{"compound": "chromium tungsten nitride (CrWN₂)", "space_group": "Imm2", "method": "DFT (PBE)", "remark": "another spin order may be lower", "net magnetic moment [μB/formula unit]": 1.54}
{"compound": "Cu2InAlSe3S", "space_group": "P1", "method": "r2SCAN+rVV10", "net magnetic moment [μB/formula unit]": 0.00}
{"compound": "Zn(OH)Cl", "space_group": "P6₃mc", "method": "HSE06+D3", "total magnetic moment [μB per formula unit]": 0.00}
{"compound": "MnCu5", "space_group": "P2/m", "method": "DFT (PBE)", "remark": "another spin order may be lower", "magnetic moment [μB per formula unit]": 3.62}